When 1T-SiTe2 in P-3m1 is calculated with PBEsol, the computed band gap is 0.0 eV. When LaCrSbO6 in Cc is calculated with r2SCAN+U, the elastic constant (C11) is 254 GPa, the elastic constant (C12) is 132 GPa, the elastic constant (C13) is 91.2 GPa, the elastic constant (C22) is 262 GPa, the elastic constant (C23) is 95.5 GPa and the elastic constant (C33) is 176 GPa. We ran r2SCAN+U on HgZnCoF6 in P-31c and found that its sizes of spin moments (with spin-orbit coupling, Co) is 2.64 μB. When monoclinic B6Nb5Ni2Tc in Cm is calculated with phonons alone in r2SCAN, at 300 K, the mean free path of electrons at 300 K in r2SCAN, with any correction for spin-orbit coupling is 3.9 nm and the phonon-limited resistivity at 300 K is 70.96 μΩ cm. When Zn-site Ce in B4 zinc oxide (in the growth that favours it most) is calculated with r2SCAN with HSE06 band edges (remark: further charges may be stable), the formation energy with Fermi level in mid gap is -0.09 eV. We ran PET-OMat-S+D3(BJ) (machine-learned potential) on trigonal HgMg3Se3Te in P3m1 (-1.2% biaxial strain in the (11-20) plane) and found that its energy relative to the unstrained cell is 1.122 meV/atom and its mean in-plane stress, positive in tension is -0.553 GPa. We ran r2SCAN on half-Heusler NiSbSc and found that its net magnetic moment is 0.0 μB/atom. When MgPd5Al6 in Cmmm is calculated with r2SCAN, the resistivity times mean free path along worst axis is 14.0 ×10⁻¹⁶ Ω m². When V2Fe in P-3m1 (at 2.5 GPa) is calculated with HSE06, the volume is 12 Å³/atom. When interstitial O in orthorhombic O5TiY2 is calculated with r2SCAN with HSE06 band edges (remark: further charges may be stable), the unpaired electrons (charge +1) is 1, the unpaired electrons (charge 0) is 0.00 and the unpaired electrons (charge -2) is 0.00. When orthorhombic Al3SnTa2 in Fmmm is calculated with PBEsol, the density of states within about 0.2 eV of the Fermi level is 0.337 states/eV per atom. When triclinic CaPO3F·2H2O in P-1 is calculated with r2SCAN+rVV10, the formation energy is -2.1 eV/atom.